Simulation summary

| formula | space group | method | result | experiment |
|---|---|---|---|---|
| CuCdO2 | Pmma | r2SCAN meta-GGA | largest atomic moment 0.50 μB; magnetisation 0.00 T; lead of parallel spins over the best other order -94 meV per magnetic atom | - |
| MgFeNi2B2 | P6_2 | r2SCAN meta-GGA | largest atomic moment 1.78 μB; magnetisation 0.00 T; size of the spin polarisation at Fermi level 0.0 %; lead of parallel spins over the best other order -18 meV per magnetic atom | - |
| Fe(OH)3·H2O | Pc | r2SCAN+U+rVV10 | largest atomic moment 4.00 μB; magnetisation 0.00 T; lead of parallel spins over the best other order -111 meV per magnetic atom | - |
| LuReOsSi2 | I-4m2 | r2SCAN meta-GGA | largest atomic moment 0.27 μB; magnetisation 0.10 T; size of the spin polarisation at Fermi level 3 %; lead of parallel spins over the best other order 5.6 meV per magnetic atom | - |
| Ba4Fe4O11 | Cmmm | r2SCAN+U | largest atomic moment 3.90 μB; magnetisation 0.00 T; lead of parallel spins over the best other order -113 meV per magnetic atom | - |
| Mn2FeNbO6 | R3 | r2SCAN meta-GGA | largest atomic moment 4.00 μB; magnetisation 0.53 T; lead of parallel spins over the best other order -204 meV per magnetic atom | - |
| MnRhP | P4/nmm | r2SCAN+rVV10 | largest atomic moment 2.54 μB; magnetisation 0.00 T; size of the spin polarisation at Fermi level 0.0 %; lead of parallel spins over the best other order -50.2 meV per magnetic atom | MnRhP (Fe2P type, P-62m): saturation moment per atom = 1 μB |
| LaMoAsH | P4/nmm | r2SCAN meta-GGA | largest atomic moment 0.50 μB; magnetisation 0.00 T; size of the spin polarisation at Fermi level 0.0 %; lead of parallel spins over the best other order -11.1 meV per magnetic atom | - |
| Ag2CoO2 | P-3m1 | r2SCAN meta-GGA | largest atomic moment 0.12 μB; magnetisation 0.03 T; size of the spin polarisation at Fermi level 65 %; lead of parallel spins over the best other order 4 meV per magnetic atom | - |
| RbNb3S6 | P-62m | r2SCAN+rVV10 | largest atomic moment 0.12 μB; magnetisation 0.03 T; size of the spin polarisation at Fermi level 30 % | - |
| NaVMoCl6 | P312 | DFT (PBE) | largest atomic moment 2.11 μB; magnetisation 0.00 T | - |
| NaUN2 | C2/c | r2SCAN meta-GGA | largest atomic moment 0.93 μB; magnetisation 0.00 T; lead of parallel spins over the best other order -16 meV per magnetic atom | - |